{"compound": "orthorhombic silicon(IV) sulfide", "method": "r2SCAN", "formation energy [eV per atom]": -0.76, "measured": "formation enthalpy = -250.6 kJ/mol (298 K)"}
{"compound": "BiPtTeO6", "space_group": "P-31c", "method": "r2SCAN", "formation energy [eV per atom]": -0.92}